Calculated properties

Within r2SCAN, Zn4P6N12Te (I-43m) (T/K = 600) is found to have a κL (isotopically pure) of 9.4 W/(m·K), an isochoric heat capacity Cv of 2.81 MJ/(m³ K), a heat-capacity-weighted mean anharmonic linewidth relative to frequency (%) of 1.5 and a third-order anharmonic force in classically sampled thermal configurations as a percent of the harmonic force of 17.

Within r2SCAN+U, the (102) surface of Ca2FeO3Cl (P4/nmm) (ending in half a plane of Cl over O, Fe, Ca, O, O, Cl, Ca, Ca, half a plane of Cl and O, from the bulk band edges) is found to have a valence band maximum below the vacuum level of 5.96 eV.